r²SCAN+U predicts that Sr4Ni3O9 [P321] has a unit cell volume of 601.4 Å³, a number of atoms in the cell of 48 and a volume per atom of 12.53 Å³.
PET-OMat-S (machine-learned potential) predicts that orthorhombic Al₂GaPd₂Pt [Cmmm] has a unit cell volume (Z = 2) of 177.7 Å³.